First-principles data

Li₂MoAgB₄ [P6̄m2] was studied in DFT (r2SCAN), where its magnetic moment per atom equals 0.00 μB per atom. Within DFT (PBE), Y₂InN₃ [P3̄m1] is found to have an incompressibility of 157 GPa. WNb [Pm-3m] (on the lattice of WMo) was studied in AM05, where its N(E) within ~0.2 eV of EF equals 0.507 states/eV per atom and its average Fermi velocity equals 9.313 10⁵ m/s. Within r2SCAN+rVV10, MoKrI₃ [P6̄m2] is found to have a cell volume per atom of 37.9 A^3/atom. Within DFT (r2SCAN), Ba₄SnS₅ [R3̄m] is found to have a calculated density of 4.37 g/cm^3, a formation energy with respect to competing phases of 68 meV/atom and a cohesive energy of 4.61 eV/atom. L21 HfPd₂Ga was studied in DFT (LDA), where its N(E) within ~0.2 eV of EF equals 0.564 states/eV per atom and its average Fermi velocity equals 4.497 10⁵ m/s. Within r2SCAN+rVV10, KLiSiF₆ [P3̄1c] is found to have a formation enthalpy of -3.42 eV/atom. TiNbRu₂ [Fm3̄m] was studied in anisotropic Eliashberg theory in r2SCAN, where its Tc (anisotropic Eliashberg, r2SCAN) equals 16.6 K. cubic LuH₂ (under biaxial strain of +2.25% in the (001) plane) was studied in DFT (LDA), where its wavenumber of the lowest-lying optical phonon at the Brillouin zone centre (negative if imaginary) equals 991.4 cm-1. Within DFT (r2SCAN), WRe₄N [P3m1] is found to have a magnetic moment per atom of 0.00 μB per atom. LuYSe2F2 [Immm] was studied in DFT (r2SCAN), where its calculated density equals 5.17 g/cm^3, its formation energy with respect to competing phases equals 60 meV/atom and its cohesive energy equals 5.66 eV/atom. delta-NbH₂ was studied in r2SCAN with the coupling to phonons, where its r2SCAN Sommerfeld coefficient equals 3.12 mJ/(mol K²). CoNi₄Al₂Si₃ [Amm2] was studied in SCAN (remark: doubtful: it includes the strain energy of another functional's geometry), where its E_mix (ref. CoNi₄Al₅ and CoNi₄Si₅, both Cmmm) equals -41.13 meV/atom. FeMoCl₆ [P3̄1c] was studied in r2SCAN+U+rVV10 (remark: the magnetic order is undecided), where its magnetic moment per atom equals 0.00 μB per atom. ordered Sc₀.₅Al₀.₅N [P4/nmm] was studied in MACE-MPA-0 (machine-learned potential), where its formation enthalpy equals -1.49 eV/atom. Within PBE+D3(BJ), a sheet of InGaSe2 [P3m1] (1 layer) is found to have a cleavage energy of 0.30 J/m2. Within r2SCAN+rVV10, CrBr₂F₂ [Cmmm] is found to have a formation enthalpy of -1.84 eV/atom. Within r2SCAN+rVV10, ordered Na₀.₅Li₀.₅Pb [R3̄m] is found to have a magnetic moment per atom of 0.00 μB per atom. Within r2SCAN+rVV10, KH2Cl3 [Imm2] is found to have a formation enthalpy of -1.20 eV/atom. V₄Sb₂H [I4/mmm] was studied in DFT (PBEsol), where its formation enthalpy equals -0.17 eV/atom. Within DFT (r2SCAN), LuZnSi [I4̄m2] is found to have a G-modulus of 61 GPa and an E-modulus of 152 GPa. Rb₂NpF₆ [Cmcm] was studied in DFT (r2SCAN), where its highest magnetic moment on any atom equals 2.58 Bohr magnetons, its magnetization equals 0.00 T and its energy of the lowest non-ferromagnetic order relative to the ferromagnetic state equals -2 meV per magnetic atom. The (101̄0) surface plane of HfMnAs₂ [P3̄m1] was studied in RPBE, where its E_ads(H) from RPBE equals -0.09 eV. Within DFT (r2SCAN), EuIrZn₂ [Cmcm] is found to have a cell volume per atom of 19.5 A^3/atom. Within DFT (r2SCAN), KIrGe₄ [I4/mcm] is found to have a magnetic moment per atom of 0.00 μB per atom. Within DFT (PBEsol), NaSn2Sb2 [R-3m] is found to have a logarithmic average phonon frequency ω_log of 5.9 meV, a London penetration depth λL in the clean limit of 84 nm, a coherence length ξ of the defect-free superconductor of 84 nm, a Fermi-surface variation of the superconducting energy gap Δ of 26 % and an electron–phonon coupling constant times mean square phonon energy of 81 meV². Within DFT (r2SCAN), PbPtBr6 [P42/m] is found to have a calculated density of 5.78 g/cm^3, a formation energy with respect to competing phases of -41 meV/atom and a cohesive energy of 2.71 eV/atom. Within hybrid DFT (HSE06), Sr₂Ge₃O₈ [P1̄] is found to have a calculated band gap of 4.94 eV. Within DFT (r2SCAN), K₃PS₃ [R3m] is found to have a formation enthalpy of -1.10 eV/atom. Within r2SCAN+D3, Ba2N2Te [C2/m] is found to have a highest magnetic moment on any atom of 0.06 Bohr magnetons, a magnetization of 0.03 T, a Fermi-level spin polarization magnitude of 45 % and an energy of the lowest non-ferromagnetic order relative to the ferromagnetic state of 15 meV per magnetic atom. Within rev-vdW-DF2, MgGeO₂ [C2/m] is found to have a calculated lowest direct band-gap energy E_dir of 2.669 eV. Within hybrid DFT (HSE06), CNBr [Pmmn] is found to have a calculated band gap of 6.35 eV.